With r2SCAN with HSE06 band edges, we obtain for interstitial Cu in ZrF4 (space group P21/c) (remark: further charges may be stable) a zero-phonon line for hole capture in charge state +1 of 4.22 eV, a reorganization energy for hole capture by the q = +1 defect of 1.62 eV, a mean energy of the phonons coupled to hole capture by a centre of charge +1 of 49 meV, a lower bound on the HR factor for hole capture at charge +1 of 33.3, a classical barrier for nonradiative hole capture in charge state +1 of 1.05 eV and a luminescence peak if a centre of charge +1 captures a hole radiatively of 2.60 eV. With r2SCAN with HSE06 band edges, we obtain for a K self-interstitial in KTaP2O6(P2O7) (space group P212121, no. 19) (remark: further charges may be stable) a zero-phonon line for hole capture in charge state 0 of 4.06 eV, a reorganization energy for hole capture by the q = 0 defect of 1.01 eV, a mean energy of the phonons coupled to hole capture by a centre of charge 0 of 111 meV, a lower bound on the HR factor for hole capture at charge 0 of 9.1, a classical barrier for nonradiative hole capture in charge state 0 of 2.32 eV and a luminescence peak if a centre of charge 0 captures a hole radiatively of 3.06 eV. Calculations on a Cr-for-Dy substitution in cubic dysprosium oxide (site 8a at 0 0 0) with r2SCAN with HSE06 band edges yield a zero-phonon line energy E_ZPL for capture of an electron by the defect with charge +1 of 3.72 eV, a relaxation energy for electron capture in charge state +1 of 0.97 eV, a ⟨ħω⟩ (e⁻ capture, initial q = +1) of 66 meV, a lower-bound Huang-Rhys factor for capture of an electron by the defect with charge +1 of 14.7, a classical barrier for nonradiative electron capture in the +1 charge state of 1.95 eV and a PL band maximum ħω_max for radiative capture of a CBM electron in charge state +1 of 2.75 eV. Calculations on a Sr self-interstitial in SrZr(PO4)2 (space group P-1, no. 2) with r2SCAN with HSE06 band edges (remark: further charges may be stable) yield a zero-phonon line for hole capture in charge state +1 of 4.88 eV, a reorganization energy for hole capture by the q = +1 defect of 1.15 eV, a mean energy of the phonons coupled to hole capture by a centre of charge +1 of 74 meV, a classical barrier for nonradiative hole capture in charge state +1 of 3.03 eV, a luminescence peak if a centre of charge +1 captures a hole radiatively of 3.73 eV and a 300 K emission peak width (FWHM) for capture of a VBM hole by the +1 charge state of 0.73 eV. Calculations on a F-for-O substitution in tellurium dioxide (space group Fdd2, no. 43) with r2SCAN with HSE06 band edges (remark: further charges may be stable) yield a zero-phonon line for hole capture in charge state -1 of 2.73 eV, a reorganization energy for hole capture by the q = -1 defect of 0.98 eV, a mean energy of the phonons coupled to hole capture by a centre of charge -1 of 46 meV, a classical barrier for nonradiative hole capture in charge state -1 of 0.79 eV, a luminescence peak if a centre of charge -1 captures a hole radiatively of 1.76 eV and a 300 K emission peak width (FWHM) for capture of a VBM hole by the -1 charge state of 0.59 eV. Calculations on a Nb-for-Zr substitution in Ca2ZrO4 (space group Pbam, no. 55) with r2SCAN with HSE06 band edges yield a zero-phonon line for hole capture in charge state 0 of 3.92 eV, a reorganization energy for hole capture by the q = 0 defect of 1.21 eV, a mean energy of the phonons coupled to hole capture by a centre of charge 0 of 67 meV, a lower bound on the HR factor for hole capture at charge 0 of 18.0, a classical barrier for nonradiative hole capture in charge state 0 of 1.52 eV and a luminescence peak if a centre of charge 0 captures a hole radiatively of 2.71 eV. With r2SCAN+rVV10 with HSE06 band edges, we obtain for a Cl-for-S substitution in Ag3TaS4 (space group P-43m, no. 215) a zero-phonon line energy E_ZPL for capture of an electron by the defect with charge 0 of 1.39 eV and a relaxation energy for electron capture in charge state 0 of 1.32 eV. With r2SCAN with HSE06 band edges, we obtain for a F-for-O substitution in molybdenum trioxide (space group P63/m, no. 176) (site 6h at 0.01 0.28 0.25) (remark: further charges may be stable) a zero-phonon line for hole capture in charge state 0 of 2.48 eV, a reorganization energy for hole capture by the q = 0 defect of 0.75 eV, a mean energy of the phonons coupled to hole capture by a centre of charge 0 of 85 meV, a lower bound on the HR factor for hole capture at charge 0 of 8.9, a classical barrier for nonradiative hole capture in charge state 0 of 0.99 eV and a luminescence peak if a centre of charge 0 captures a hole radiatively of 1.73 eV.